Computed values

Mg3Hg2Se5 (C2) was studied in r²SCAN, of the electrons alone, at long wavelengths, where its refractive index anisotropy (Δn) equals 0.026 and its index of refraction (n) equals 2.442.
Ba3HfSe5 (P-62m) was studied in r2SCAN meta-GGA, where its calculated bandgap energy equals 0.00 eV.